First-principles data

When MgTaNi4 (F-43m) is calculated with DFT-r2SCAN, the states at the Fermi level is 0.88 per eV per atom.
We ran DFT-r2SCAN on Ba2Au6GaGe (Immm) and found that its states at the Fermi level is 0.29 per eV per atom.
When La5AuZn4 (P4/mmm) is calculated with DFT-r2SCAN, the states at the Fermi level is 0.89 per eV per atom.
We ran DFT-r2SCAN on CuSbSe (P2_13) and found that its states at the Fermi level is 0.53 per eV per atom.
We ran DFT-r2SCAN on MnRhZn4 (Immm) and found that its states at the Fermi level is 0.22 per eV per atom.
When PrPd3S4 (Pm-3n) is calculated with DFT-r2SCAN, the states at the Fermi level is 0.44 per eV per atom.
When Hf3Au2Al (Fd-3m) is calculated with DFT-r2SCAN, the states at the Fermi level is 0.59 per eV per atom.
When CaScB4 (P6/mmm) is calculated with DFT-r2SCAN, the states at the Fermi level is 0.18 per eV per atom.